Computed values

Within r2SCAN+rVV10, Ge1 Mg3 S4 (space group Pm-3m, cubic) is found to have a heat of formation of -1.3 eV/atom. Sn4As3 (space group R-3m) was studied in HSE06, corrected for spin-orbit coupling, where its heat of formation equals 0.0 eV/atom. A random alloy of NbTiAlC (space group P63/mmc) was studied in DFT-r2SCAN, where its heat of formation equals -0.7 eV/atom. Within DFT-r2SCAN, ordered Sr1.5Ca1.5Pd2 (space group Amm2, orthorhombic) is found to have a heat of formation of -0.5 eV/atom.